compound	symmetry	system	theory	cleavage energy [J m⁻²]
ZnAs2F12	P-1	sheet, 1 layer	PET-MAD-S 1.6+D3(BJ) (machine-learned potential)	0.23
CrSeI	No. 59	two-dimensional crystal, layer number N = 1	r2SCAN+rVV10	0.24
ZrS2	No. 166	two-dimensional crystal, layer number N = 1	PET-OMat-S+D3(BJ) (machine-learned potential)	0.39
ordered GaSe0.5S0.5	No. 44	two-dimensional crystal, 2L	r2SCAN+D3(BJ)	0.26
PtOF2	No. 29	two-dimensional crystal, 2L	SevenNet-l3i5+D3(BJ) (machine-learned potential)	0.15
ScSbSe2Te	No. 8	two-dimensional crystal, layer number N = 1	r2SCAN+D3(BJ)	0.36
In3Ga3S2Te4	No. 8	two-dimensional crystal, 3L	PET-MAD-S 1.6+D3(BJ) (machine-learned potential)	0.26
BiSbSeTe2	No. 166	two-dimensional crystal, layer number N = 1	rVV10	0.43